- a-Zr₁₆.₆₇Si₁₆.₆₇O₆₆.₆₇, native oxygen interstitial, site average: hybrid DFT (HSE06) (remark: this method failed its lab check; a learned potential made the glass) transition level ε(0/2−) measured from the VBM 2.15 eV, transition level ε(0/2−) measured down from the CBM 3.42 eV
- CdAg₂GeS₄ [Pmn2₁]: DFT (r2SCAN) average self-force constant of Ag 46 N/m, average self-force constant of Cd 85 N/m, average self-force constant of Ge 244 N/m, average self-force constant of S 136 N/m
- CaP2S6 [C2/c]: DFT (r2SCAN) rms atomic displacement of calcium per Cartesian direction at 298 K 0.164 Å, rms atomic displacement of phosphorus per Cartesian direction at 298 K 0.119 Å, rms atomic displacement of sulfur per Cartesian direction at 298 K 0.145 Å
- HgAu₂SiSSe₃ [Cm]: r2SCAN+D3(BJ) (remark: doubtful) electron band mass 0.43 mₑ
- TiSi(001) (Pnma) grown on Sr₃GaN₃(0001) (P6₃/m): r2SCAN+rVV10 minimum atom–atom distance between film and substrate 1.91 Å, potential step due to the interface dipole 1.82 eV
- intermetallic La₅Bi₃(0001) surface [P6₃/mcm], top layer La₃Bi₃, then 2 La: r2SCAN+rVV10 E_vac − EF 3.30 eV
- intermetallic Sr₄Au₉Al₁₃ [P6̄m2]: DFT (r2SCAN) σ_abs/V for a small spherical nanoparticle in water at λ = 400–700 nm 22 μm²/μm³, σ_abs/V for a small spherical nanoparticle in water at λ = 700–1350 nm 4.1 μm²/μm³
- Mg₄CsSbAs₂ [P4/mmm]: DFT-PBEsol elastic constant C13 10.69 GPa, elastic constant C33 36.64 GPa, elastic constant C44 9.23 GPa, isotropic Poisson ratio (VRH) 0.241, polycrystalline P-wave velocity 3.587 km s⁻¹, vt (polycrystal) 2.094 km s⁻¹
- calcium metagermanate [I4₁/a], aluminum replacing germanium, Wyckoff position 8d at (0, 0, 0.5): r2SCAN with HSE06 band edges (remark: further charges may be stable) unpaired electron count at charge 0 1, unpaired electron count at charge -1 0.00
- intermetallic Co₃Ga [P6₃/mmc]: DFT (r2SCAN) reflectivity (450 nm) 57 %, reflectivity (550 nm) 64 %, reflectivity (633 nm) 67 %, reflectivity (650 nm) 68 %
- B2 MgSc(1 0 0) surface: DFT (r2SCAN) surface energy 1.12 J m-2
- zinc monoselenide(112̄0) surface [R3m], 9.9 Å thick: mBEEF conduction band minimum below the vacuum level 3.71 eV; vs experiment: ZnSe (F-43m): surface electron affinity = 4.09 eV (approximate value)
- intermetallic Y₂Sc₃Rh₂(0 0 1) surface [C2/m]: DFT (r2SCAN) E_vac − EF 2.99 eV
- lanthanum ruthenium silicide (LaRu₃Si₇) [R3̄c]: DFT (r2SCAN) Ru quadrupolar coupling magnitude 32.6 MHz, position of the highest-frequency peak in the ruthenium NQR spectrum 8.65 MHz
- a-Al₄₀O₆₀, silver replacing aluminum: hybrid DFT (HSE06) (remark: this method missed its lab check; a learned potential made the glass) standard deviation over sites of the vertical charge transition level above the VBM, charge 0 to -1 0.52 eV, standard deviation over sites of the vertical charge transition level above the VBM, charge -1 to 0 0.51 eV, standard deviation over sites of the vertical charge transition level above the VBM, charge -1 to -2 0.65 eV, standard deviation over sites of the vertical charge transition level above the VBM, charge -2 to -1 0.33 eV
- C₄H₁₄N₃O₁₂S₂Tb [P1̄]: r2SCAN+rVV10 (remark: 4f levels left out) computed bandgap energy 3.45 eV
- titanium tantalum molybdenum boride (Ti₃Ta₂MoB₄) [Amm2]: DFT (r2SCAN) ρ 9.08 g/cm3, energy relative to the most stable decomposition products 53 meV per atom, cohesive energy per atom 6.74 eV atom⁻¹, density of states at the Fermi energy 0.53 per eV per atom
- Al₄Ti₈CN₃ [P3̄m1], uniaxially strained by -3% along [11̄00]: DFT (r2SCAN) V/N 13.0 Å³/atom
- intermetallic Zr₂TiCo₃ [Imma]: DFT (r2SCAN) computed bandgap energy 0.00 eV
- zinc manganese aluminum selenide (ZnMnAl₄Se₈) [C2], temperature: 600 K: DFT (r2SCAN) upper cut-off frequency enclosing 50% of the integrated spectral thermal conductivity κ(ω) for 100 nm grains 45 cm⁻¹, upper cut-off frequency enclosing 90% of the integrated spectral thermal conductivity κ(ω) for 100 nm grains 105 cm⁻¹
- cesium rubidium yttrium selenide (CsRbY₂Se₄) [P6̄m2]: r2SCAN+rVV10 E(VB) − E(VB−1) 0.00 eV
- MoSe₂(0001) (P6₃/mmc) deposited on BaBr₂(001) (Pnma): r2SCAN+rVV10 with HSE06 band edges valence band discontinuity ΔEv (positive if higher in MoSe₂) 1.21 eV, conduction band discontinuity ΔEc (positive if higher in MoSe₂) -2.59 eV
- TaIr5 [C2/m], on the lattice of TaPt5: MACE-MPA-0 (machine-learned potential) (remark: without LO-TO splitting) ω_max(Γ) 124 cm⁻¹
- intermetallic Rh₂CdHg₃ [Cmmm]: DFT-PBEsol lowest zone-centre optic mode frequency (negative when imaginary) 67.40 cm⁻¹